{"compound": "BaLu2O4", "space_group": "Pnma", "method": "DFT (r2SCAN)", "distance to the next valence band [eV]": 0.00}